DFT results

1. rhombohedral MgS in R3m, no. 160: r2SCAN energy above hull 24 meV/atom, cohesive energy 3.98 eV/atom, density 2.06 g/cm³; vs expt.: MgS (Fm-3m): cohesive energy 185 kcal/mol (298 K); MgS (NaCl type, Fm-3m): density 2.66 g/cm³
2. monoclinic Au4Cr in C2/m, no. 12, biaxially strained by +1.5% in the (001) plane: HISS net magnetic moment 0.00 μB/atom